[DFT (PBEsol)] Pb3HgSeTe3 (Amm2): volume of the conventional unit cell = 508.7 Å³, number of formula units Z = 2, volume per atom = 31.80 Å³